Formula & Symmetry & Functional & Remark & Result \\
\hline
Fe2GeLi4Mn9O16 & P-4m2 & r2SCAN+U & the magnetic order is undecided & largest atomic moment 3.94 μB; magnetisation 0.74 T; lead of parallel spins over the best other order -179 meV per magnetic atom \\
CaNiO8Pd3 & R-3m & r2SCAN+U & - & largest atomic moment 1.72 μB; magnetisation 0.00 T; lead of parallel spins over the best other order -2 meV per magnetic atom \\
Al5C6CrTa12 & P-62m & r²SCAN & - & largest atomic moment 3.24 μB; magnetisation 0.00 T; size of the spin polarisation at Fermi level 0.00 %; lead of parallel spins over the best other order -78 meV per magnetic atom \\
AgSnF6 & P-1 & r²SCAN & the magnetic order is undecided & largest atomic moment 0.63 μB; magnetisation 0.10 T \\
MoO2Sc & C2/c & r2SCAN+U+rVV10 & - & largest atomic moment 2.10 μB; magnetisation 0.00 T; lead of parallel spins over the best other order -576 meV per magnetic atom \\
ScZr & P-6m2 & r²SCAN & - & largest atomic moment 0.14 μB; magnetisation 0.07 T; size of the spin polarisation at Fermi level 3 %; lead of parallel spins over the best other order 4 meV per magnetic atom \\
C16CaCo15O48 & R-3 & r2SCAN+U & - & largest atomic moment 2.65 μB; magnetisation 0.05 T; lead of parallel spins over the best other order -6 meV per magnetic atom \\
Br2CsMn2Sb & P222 & r²SCAN & - & largest atomic moment 4.35 μB; magnetisation 0.14 T; lead of parallel spins over the best other order -206 meV per magnetic atom \\